trigonal MnCoGa (P3̄m1, trigonal)
functional: r²SCAN
formation energy per atom: -0.2 eV per atom